Formula; Symmetry; Theory; Néel temperature [K]; T_MFA [K]; Curie-Weiss temperature θCW [K]; Magnon band width [meV]; Spin-wave velocity vsw (maximum) [km/s]
NaCa₃OsO₆; R3̄c; r2SCAN meta-GGA; 93; 125; -155; 23; 12